[r2SCAN+rVV10] FrRaP in Pnma: cell volume per atom = 41.1 Å³ per atom